Computed values

formula, symmetry, method, remark, result
Al2 Ba2 Ca1 Sb4, C2/m, r2SCAN+rVV10, -, conventional cell volume (Z = 2) 577.8 Å³
Hf6 N6 O6 W1, R-3, DFT-r2SCAN, -, "cell volume (hexagonal axes, Z = 3) 664.1 Å³; volume per atom 11.65 Å³"
Fe5 O8 Zn1, F-43m, MACE-MPA-0 (machine-learned potential), not the ground state, conventional cell volume 645.6 Å³; number of formula units Z 4; volume per atom 11.53 Å³
As1 Co3 O8, C2/m, r2SCAN+U, -, unit cell volume 247.2 Å³; number of atoms in the cell 24